Al2Ti [No. 59]
functional: PBEsol+DMFT
electronic heat capacity coefficient γ: 5.970 mJ/(mol K²)

Pd4BaO8 [No. 166], in the BaNi4O8 lattice
functional: PBEsol+DMFT
electronic heat capacity coefficient γ: 33.11 mJ/(mol K²)

V2TiScP2 [No. 107]
functional: PBEsol+DMFT
electronic heat capacity coefficient γ: 6.594 mJ/(mol K²)

ScNi2In [Immm]
functional: PBEsol+DMFT
electronic heat capacity coefficient γ: 7.144 mJ/(mol K²)

Al5NiCo [No. 8]
functional: PBEsol+DMFT
electronic heat capacity coefficient γ: 13.125 mJ/(mol K²)

1T-NbSe2 [P-3m1]
functional: PBEsol+DMFT
electronic heat capacity coefficient γ: 4.695 mJ/(mol K²)
observed: NbSe2 (2H, P63/mmc): Sommerfeld coefficient 18.51 mJ/(mol K²)

Ni7SiAs2 [No. 139]
functional: PBEsol+DMFT
electronic heat capacity coefficient γ: 12.96 mJ/(mol K²)

AlCoRuZr [No. 216]
functional: PBEsol+DMFT
electronic heat capacity coefficient γ: 1.360 mJ/(mol K²)